Computed values

With vdW-DF-cx, we obtain for half-Heusler ScNiSb (space group F-43m) a theoretical Eg (direct) of 1.301 eV.
Calculations on corundum-type gallia with GGA-PBE yield a theoretical Eg (direct) of 2.653 eV. As measured, it has a smallest direct gap of 5.3 eV (α (corundum)).